Computed values

With r²SCAN+rVV10, we obtain for C16H14N2O3S (#2) a hole mass (along b) of 4.3 m_e.
Calculations on As2Cs2HgK2 (#166) with r²SCAN+rVV10 yield a hole mass (in the ab plane) of 2.0 m_e and a hole mass (along c) of 1.0 m_e.
With r²SCAN+rVV10, we obtain for Cs2Mg3Br8 (C2/m) a hole mass (along b) of 1.4 m_e, a hole mass (at 23° from c) of 7.7 m_e and a hole mass (at 16° from [101]) of 9.9 m_e.
With r²SCAN+rVV10, we obtain for C13H13BrN2O4 (P-1) a hole mass (at 2° from b) of 7.3 m_e.
With r²SCAN, we obtain for Li3Np2PuSe6 (#12) a hole mass (along a) of 0.52 m_e, a hole mass (along b) of 1.8 m_e and a hole mass (normal to the ab plane) of 2.9 m_e.
With r²SCAN+U, we obtain for Mn3O8V2 (#64) a hole mass (along a) of 2.3 m_e and a hole mass (along c) of 5.2 m_e.
Calculations on AgCaF3 (#62) with r²SCAN yield a hole mass (along a) of 5.1 m_e and a hole mass (along c) of 9.3 m_e.
Calculations on LaScO2Te (Cmcm) with r²SCAN yield a hole mass (along a) of 0.37 m_e, a hole mass (along c) of 0.39 m_e and a hole mass (along b) of 2.7 m_e.